Calculated properties

Q: What does PBE+U give for Li2Ti2CrO7 (space group P21/m)?
A: The unit cell volume (24 atoms) is 263.8 Å³.